First-principles data

When Sn₄Si₃ (R3m) is calculated with PET-OMat-S (machine-learned potential), the volume of the conventional unit cell (hexagonal axes) is 1222 Å³ and the number of formula units Z is 6.